Li2FeBr4 [Cmmm]; r²SCAN+U; formation energy -1.35 eV per atom
cubic diamond (carbon), gallium substitutional (Ga(C)); r²SCAN with HSE06 band edges (remark: further charges may be stable); zero phonon line (electron capture at charge 0) 3.99 eV; mean phonon energy (electron capture at charge 0) 140 meV
La4CuGa [P21/m]; DFT (r2SCAN); width of hyperbolic range 0.00 eV; mean interband ε2 from 800 to 2500 nm 50
Pm-3m TmIn3(100) on Aea2 Si2CN4(100); r²SCAN+rVV10 with HSE06 band edges (remark: this method failed a lab check: a barrier's change between two metals on one substrate; 4f levels left out); electron barrier 2.72 eV; hole barrier 3.05 eV
Ca(BH4)2 [P42/m]; DFT (r2SCAN); highest phonon frequency 2489 cm-1; mean phonon frequency 1076 cm-1; Debye temperature of the mean phonon frequency 2064 K; widest phonon gap 1040 cm-1; zero point energy 200.1 meV/atom; isochoric specific heat at 298 K 1.64 J/(g K)
Na4Sc3PuS8 [#166]; DFT (r2SCAN); electron mass (in the ab plane) 3.6 m_e; electron mass (along c) 19 m_e
CuMgRhO4 [#74]; DFT (r2SCAN); shear modulus 58.1 GPa; Young's modulus 157 GPa; Poisson ratio 0.35; density 5.65 g/cm³; hydrostatic bulk modulus 176 GPa; universal anisotropy index 0.71
Sr2ScZrO6 [#12]; hybrid DFT (HSE06); calculated gap of one spin 5.92 eV
Sc5Sn [Cmmm]; DFT (r2SCAN); nearest neighbours (Sc–Sc) 3.17 Å; nearest neighbours (Sc–Sn) 3.17 Å
C4H10DyN3O12 [#2]; r²SCAN+rVV10; distance to the next valence band 0.01 eV
MgHgS2 [#156]; DFT-PBEsol; hole mass (harmonic mean over directions) 0.298 m_e; shear modulus (Hill average) 16.09 GPa; Young's modulus (Hill average) 44.22 GPa; elastic constant C11 82.60 GPa; elastic constant C12 51.43 GPa
Ti5Ni4Ru [P4/mmm]; DFT (r2SCAN); shear modulus 52.8 GPa; Young's modulus 144 GPa; Poisson ratio 0.37; density 7.04 g/cm³; hydrostatic bulk modulus 182 GPa; universal anisotropy index 0.02
C10H10N4O6 [Fdd2]; r²SCAN+rVV10; formation energy -0.19 eV per atom
ZrPd15Bi4 [P4/mmm]; DFT (r2SCAN); nearest neighbours (Pd–Pd) 2.80 Å; nearest neighbours (Zr–Pd) 2.80 Å; nearest neighbours (Pd–Bi) 2.88 Å
Y2V2O7 [Fd-3m]; r²SCAN+U (remark: has imaginary modes); most imaginary phonon frequency -190 cm-1; highest phonon frequency 764 cm-1
Ba4N2FCl [#166]; hybrid DFT (HSE06); elastic Debye temperature 231.3 K
La3Cu4Ga4 [#71]; DFT (r2SCAN); permittivity at 633 nm (ε1) -3.9; permittivity at 633 nm (ε2) 9.7
KVCl6 [F-43m], -2% uniaxial strain along [111]; hybrid DFT (HSE06) (remark: doubtful); hole mass (harmonic mean over directions) 1.845 m_e
SrEuAsBr [#160]; r²SCAN+rVV10; formation energy -1.83 eV per atom
FePt4 [I4/m]; DFT (r2SCAN); colour CIELAB (L*) 86; colour CIELAB (a*) 1; colour CIELAB (b*) 2; colour CIELAB (C*) 2
Ti10NiSnSb4 [I422], 121Sb Mössbauer spectrum; DFT (r2SCAN); isomer shift against InSb (Sb) 2.28 mm/s; quadrupole coupling (Sb) -5.51 mm/s; field gradient Vzz (Sb) 12.6 ×10²¹ V/m²; field gradient's asymmetry (Sb) 0.70
Sc3Zr, (0001) thin film, about 8 Å thick, with Y for the outermost Sc; DFT (r2SCAN); work function 3.70 eV
Ta6Ru5Pd [#71]; DFT (r2SCAN); reflectance (450 nm) 56 %; reflectance (550 nm) 53 %; reflectance (633 nm) 55 %; reflectance (650 nm) 55 %
Zr2Pt2InSb [#122], p-type conduction; HSE06 + spin-orbit coupling; Seebeck coefficient at 600 K (doping 1e+18 per cm³) 638 μV/K; Seebeck coefficient at 600 K (doping 1e+19 per cm³) 440 μV/K; Seebeck coefficient at 600 K (doping 1e+20 per cm³) 246 μV/K; Seebeck coefficient at 600 K (doping 1e+21 per cm³) 87 μV/K